Simulation summary

amorphous Ta2O5, I on O's site by DFT-HSE06 (remark: this method failed its lab check; a learned potential made the glass; the carrier often lies away from the defect) -> standard deviation over sites of the transition level above valence band (+1/-1) 0.08 eV